CsTmZnTe₃ in No. 63 / r²SCAN / cell volume: 868.1 Å³ / number of formula units Z: 4
NaAgAl₂S₄ in No. 82 / r2SCAN+D3(BJ) / cell volume V: 344.8 Å³ / number of formula units Z: 2
AlB2-type ScB2 in P6/mmm / PBEsol / unit cell volume (Z = 1): 29.49 Å³
Mg₂Ge₂As₃P in No. 5 / r²SCAN / conventional cell volume: 383.5 Å³ / number of formula units Z: 2
Na₃Fe₂S₄ in No. 15 / r²SCAN / conventional cell volume: 742.7 Å³ / number of atoms in the cell: 36
lead chloroiodide (PbICl) in No. 62 / r²SCAN / cell volume (12 atoms): 391.4 Å³
Au2GaAsSe4 in I-4 / AM05 / cell volume (16 atoms): 410.4 Å³
Gd₃MgH₈ in No. 221 / r²SCAN / conventional cell volume: 137.6 Å³ / number of atoms in the cell: 12 / volume per atom: 11.47 Å³
RuSn₈ in No. 189 / r²SCAN / conventional cell volume: 229.9 Å³ / number of formula units Z: 1
niobium metal (Nb) in No. 66 / EAM (force field) / unit cell volume: 221.7 Å³ / number of atoms in the cell: 12 / volume per atom: 18.47 Å³
YSbCu2Te4 in P2/m / r²SCAN / volume of the unit cell (Z = 1): 229.1 Å³
Y2Au3Si in R-3m / LDA / volume of the unit cell (hexagonal axes, 18 atoms): 341.3 Å³ / volume per atom: 18.96 Å³
LaNi₂Sb₂ in No. 139 / r²SCAN / unit cell volume: 206.1 Å³ / number of atoms in the cell: 10 / volume per atom: 20.61 Å³
VAu in Pmma / LDA / conventional cell volume (Z = 2): 58.36 Å³ / volume per atom: 14.59 Å³
Hf₃Cu₄Ge₂ in No. 189 / r²SCAN / cell volume V: 138.0 Å³ / number of formula units Z: 1
LaRh₄Sn₃Sb₉ in No. 146 / r2SCAN+rVV10 / unit cell volume (hexagonal axes): 1210 Å³ / number of atoms in the cell: 51 / volume per atom: 23.73 Å³
Li₃Ca₃SbP₂ in No. 189 / PBE / conventional cell volume: 188.8 Å³ / number of formula units Z: 1 / volume per atom: 20.98 Å³
Cd4SSeTe2 in P3m1 / PBEsol / unit cell volume: 239.5 Å³ / number of formula units Z: 1 / volume per atom: 29.93 Å³
SnGeSSe in No. 8 / PET-MAD-S 1.6 (machine-learned potential) / conventional cell volume: 200.6 Å³ / number of atoms in the cell: 8 / volume per atom: 25.07 Å³
WSb2 in I4/mcm / HSE06 / unit-cell volume (12 atoms): 246.5 Å³ / volume per atom: 20.55 Å³
Ti3WSi4 in Pm / PBE / conventional cell volume (Z = 1): 117.2 Å³ / volume per atom: 14.65 Å³
tI32-BaGe₃ / r2SCAN+rVV10 / conventional cell volume (Z = 8): 773.4 Å³ / volume per atom: 24.17 Å³
strontium dicarbide (SrC₂) in No. 205 / r2SCAN+rVV10 / volume of the conventional unit cell (Z = 4): 231.4 Å³
SnZn₃Hf₄O₁₂ in No. 204 / PBEsol / unit cell volume: 470.6 Å³ / number of atoms in the cell: 40